rhombohedral La₂YRh₉ (R3̄m) / DFT (r2SCAN) / La 5d contribution to N(EF) in states per eV per La atom: 0.28 / La 4f contribution to N(EF) in states per eV per La atom: 0.049 / Y 4d contribution to N(EF) in states per eV per Y atom: 0.42 / Rh 4d contribution to N(EF) in states per eV per Rh atom: 1.08
orthorhombic ZnSiN₂(010) with a hexagonal MoP(101̄0) overlayer / r2SCAN+rVV10 (remark: this method failed a lab check: work of separation) / W_sep: 1.39 J/m²
trigonal Ta₉IrSb₂ (P3̄c1) / r2SCAN+rVV10 / ΔEf: -0.24 eV atom⁻¹
vertical PbBi₂Te₄/SnSe₂ heterostructure of monolayers / r2SCAN+rVV10 with HSE06 band edges (remark: this method failed a lab check: barrier for holes) / barrier height for holes going from SnSe₂ to PbBi₂Te₄: -0.806 eV
tetragonal Ni₂PtSi₂ (P4/mbm) / DFT (r2SCAN) / mean Ni Bader volume: 10.9 Å^3 / mean Pt Bader volume: 18.0 Å^3 / mean Si Bader volume: 10.3 Å^3
trigonal SnCdZn₂O₄ (P3m1) / DFT (LDA) / N(E) within ~0.2 eV of EF: 0.106 states/eV per atom
HfZrO4 (Pc), interstitial O next to interstitial O, an ordered alloy / hybrid DFT (HSE06) (remark: the host may rearrange around O_i–O_i(+4); O_i–O_i(+4) may not be converged) / (4+/2+) level relative to the valence band maximum: 0.83 eV / (4+/2+) level's depth below the conduction band minimum: 4.76 eV
tetragonal Ca₈Mn₅Ti₃O₂₄ (P4/mmm) / r2SCAN+U shifted to the HSE06 gap / refractive index n (λ → ∞): 2.39 / electronic part of the relative permittivity (εel): 5.72 / n at 589 nm: 2.58 / optical birefringence (λ → ∞): 0.024 / birefringence at a wavelength of 589 nm: 0.062 / photon energy at which the direct absorption coefficient reaches 1 μm⁻¹: 2.51 eV
hexagonal AuGe (P6₃/mmc) / DFT (r2SCAN) / electric field gradient (EFG) Vzz at germanium nuclei: -0.71 ×10²¹ V/m² / Ge-site field-gradient asymmetry parameter: 0.00 / unsigned quadrupole coupling constant (QCC) of Ge: 3.38 MHz / max. NQR freq. (Ge): 0.564 MHz
triclinic C₁₁H₉F₃N₄O₂ (P1̄) / r2SCAN+rVV10 / number of 2p electrons per nitrogen atom in filled states: 3.1 / normalized first moment of the occupied N 2p projected density of states about the VBM: -6.03 eV / number of 2p electrons per fluorine atom in filled states: 5.1 / normalized first moment of the occupied F 2p projected density of states about the VBM: -6.56 eV
gurimite (barium orthovanadate) / HSE06+BSE / Eb^exc of the direct-exciton ground state: 1.961 eV / EX (lowest bright state): 4.032 eV / n(589 nm) with excitonic effects: 1.999
K3OI (Pm-3m) / hybrid DFT (HSE06) / calculated band gap Eg: 2.30 eV
tetragonal LaVO₄ (lanthanum vanadate) (I4₁/a), (001) slab, 8.9 Å thick film / DFT (r2SCAN) / surface energy per unit area: 0.73 J/m²
Ca2LaCu4Si4 (Immm) / DFT (r2SCAN) / unscreened plasma frequency: 4.24 eV / square root of the mean-square Fermi velocity: 5.56 ×10⁵ m/s / ρ0 × λ: 16.0 ×10⁻¹⁶ Ω m² / minimum plasma frequency: 4.08 eV / maximum plasma energy ħω_p: 4.50 eV / resistivity × MFP along the best axis: 14.2 ×10⁻¹⁶ Ω m²
m-zirconium dioxide, Si_Zr-v_Zr associate / DFT (r2SCAN) / metastable (-/2-) level relative to the valence band maximum: 0.97 eV / metastable (2-/3-) level relative to the valence band maximum: 0.71 eV
cubic Ba₂SrSeO₆ (Fm3̄m), Li_Sr, in the growth limit that most favours this defect / r2SCAN with HSE06 band edges / formation energy in the +1 charge state with the Fermi level at the valence band maximum: 1.13 eV / formation energy in the 0 charge state with the Fermi level at the valence band maximum: 1.14 eV / formation energy in the -1 charge state with the Fermi level at the valence band maximum: 2.04 eV